Computed values

When BeS (F-43m) is measured, the band gap is 5.5 eV. According to PBEsol+D3(BJ), B3 beryllium sulfide (remark: doubtful: the pseudopotential, basis or grid may have caused an error) has a theoretical band gap of 3.84 eV.